First-principles data

Ca2MgScSe4 (space group P2/m) by r²SCAN → shortest Mg–Se bond length 2.76 angstrom, shortest Sc–Se bond length 2.77 angstrom, shortest Ca–Se bond length 2.91 angstrom
InAsSe3 (space group C2/m), F replacing Se (FSe), 4i site, fractional coordinates 0.32, 0, 0.41, growth regime where this defect forms most readily by r2SCAN+rVV10 with HSE06 band edges → energy of formation for net charge +1 with the electron chemical potential at the VBM -0.29 eV, energy of formation for net charge 0 with the electron chemical potential at the VBM 0.54 eV, energy of formation for net charge -1 with the electron chemical potential at the VBM 1.43 eV
RbLa2Ti2NbO10 (space group P4mm) by HSE → calculated VBM–CBM gap 3.33 eV
TaGaAl (space group Cmcm) by r²SCAN → principal component of the electric field gradient at the tantalum site -20.4 ×10²¹ V/m², Ta quadrupolar asymmetry parameter ηQ 0.68, absolute value of the nuclear quadrupole coupling constant of tantalum 1565 MHz, highest pure quadrupole resonance frequency of tantalum 319 MHz, principal component of the electric field gradient at the gallium site 8.38 ×10²¹ V/m², Ga quadrupolar asymmetry parameter ηQ 0.48
P21/m MoTe2 (001) on top of P63/mmc Tm (0001) by r2SCAN+rVV10 → work of separation 2.32 J/m², shortest film–substrate distance 2.95 angstrom, contact potential difference Φ(MoTe2) − Φ(Tm) 1.41 eV
NaMnSi2O6 (space group C2/c) by r2SCAN+U → spin splitting between the valence band edges 1.32 eV, fully spin-polarised energy range at the bottom of the conduction band 2.23 eV
ZrGa2 (space group Cmcm) by HSE → softest optical mode frequency at q = 0 (negative if unstable) 68.22 1/cm
Na3Er(PO4)2 (space group C2/m) by r²SCAN → me* 0.50 m_e